First-principles data

Cu<sub>4</sub>Ni<sub>20</sub>Ta<sub>4</sub>NaTe<sub>4</sub> in I4/mmm, No. 139 by r2SCAN+rVV10 => magnetic moment 0.00 μB per formula unit
Sn<sub>2</sub>Sb<sub>2</sub>Te<sub>5</sub> in P-3m1, No. 164 by DFT (LDA) => total spin moment 0.00 μB/formula unit
Mg3Mn3Se2Te4 in P3m1 by hybrid DFT (HSE06) (remark: another spin order may be lower) => magnetic moment 15.0 μB/formula unit
NiRu<sub>2</sub>FeLa<sub>2</sub> in C2/m, No. 12 by optPBE-vdW (remark: another spin order may be lower) => magnetic moment 2.54 μB per formula unit
NiAu<sub>2</sub>Fe in P4/mmm, No. 123 by DFT (PBEsol) (remark: not the ground state) => total magnetic moment per formula unit 3.79 Bohr magnetons
Fe<sub>3</sub>MnGeSi<sub>3</sub> in R3, No. 146 by DFT (r2SCAN) => net magnetic moment 0.00 μB/formula unit
NaLiBe2As2 in P4/nmm by DFT (r2SCAN) => net magnetic moment 0.00 μB/formula unit
Al<sub>3</sub>PtIr<sub>2</sub>Zr<sub>3</sub> in P-62m, No. 189 by DFT (PBEsol) => magnetic moment 0.00 μB per formula unit
SnHgBa in P6<sub>3</sub>mc, No. 186 by r2SCAN+rVV10 => total magnetic moment 0.00 μB per formula unit
CaCu5-type Co<sub>5</sub>La by DFT (PBEsol) => total spin moment 6.75 μB per formula unit
PdAgO<sub>2</sub> in Pmmm, No. 47 by DFT (r2SCAN) => total spin moment per formula unit 0.00 μB
C<sub>8</sub>O<sub>15</sub>Te in R3, No. 146 by DFT (r2SCAN) => magnetic moment per formula unit 0.00 μB
Co5Ge2Si3 in C2/m by DFT (r2SCAN) (remark: another spin order may be lower) => magnetic moment 2.97 μB/formula unit
NiClI in R3m, No. 160 by rev-vdW-DF2 (remark: other calculations of this phase find no net moment) => magnetic moment 1.97 μB per formula unit
NbTaN<sub>2</sub> in P6<sub>3</sub>/mmc, No. 194 by DFT (r2SCAN) => magnetic moment 0.00 μB/formula unit
Ru2Si in P63/mmc by AM05 => magnetic moment 0.00 μB/formula unit